- pyrite-type manganese diselenide [Pa-3, #205]: vdW-DF2 spin moment at the Mn site 4.15 Bohr magnetons; vs experiment: ordered moment 5 μB (cubic, for Mn, 4.2 K)